First-principles data

* Mg-Cu compound MgCu in R-3m: r2SCAN meta-GGA conventional cell volume (hexagonal axes, Z = 9) 281.3 Å³, volume per atom 15.63 Å³
* SnYLa5SiC2 in Immm: DFT (PBEsol) conventional cell volume (Z = 2) 517.5 Å³, volume per atom 25.87 Å³
* Ag-In-Au compound Ag2InAu in P4/mmm: r2SCAN meta-GGA conventional cell volume 73.61 Å³, number of atoms in the cell 4
* CaSiSe3 in Pm-3m: DFT (PBEsol) conventional cell volume 114.1 Å³, number of formula units Z 1